Calculated properties

CaAlH5 (P21/c), at 600 K by r²SCAN -> lattice component of thermal conductivity (κ$_l$) 2.8 W/(m K), lattice thermal conductivity without isotope scattering 2.8 W/(m K), phonon thermal conductivity κ$_{ph}$ in grains of size 100 nm 2.5 W/(m K), lattice thermal diffusivity α$_L$ 0.94 mm²/s, isochoric heat capacity per unit volume 2.96 MJ/(m³ K), heat-capacity-weighted mean anharmonic linewidth relative to frequency (%) 6.4
tetragonal FeNi$_6$Sb (P4/mmm, No. 123) by r²SCAN -> logarithmic volume derivative of the magnetic moment 0.75, bulk modulus −V(∂P/∂V) 192 GPa
monoclinic ordered Sr$_{0.5}$Ca$_{0.5}$Bi$_2$ (Pm, No. 6) by r2SCAN+rVV10 -> DOS at the Fermi level (SOC included) 0.27 per eV per atom
monoclinic PdAu$_6$Al$_2$ (C2/m, No. 12) by r²SCAN -> density of states at the Fermi energy 0.30 per eV per atom
Sb$_{54}$Te$_{46}$ glass (at.%) by r2SCAN+rVV10 (remark: a learned potential made the glass) -> mass per unit volume 5.961 g/cm^3, modulus of elasticity 23.584 GPa, average coordination number 2.760, average bond length d$_{avg}$ 2.906 angstrom, ΔE$_{form}$ 0.031 eV atom⁻¹
trigonal Ta$_3$TiVN$_5$ (P3m1, No. 156) by MACE-MPA-0 (machine-learned potential) (remark: without LO-TO splitting) -> highest optical phonon frequency at Γ 523 1/cm
sapphire (aluminum oxide) by BLYP -> static k value 11.5 [experiment: static permittivity 10 (substrate, at 10 GHz)]
LaPtSbO6 (P312) by r2SCAN with spin–orbit coupling -> r2SCAN E$_g$ w/ SOC 2.69 eV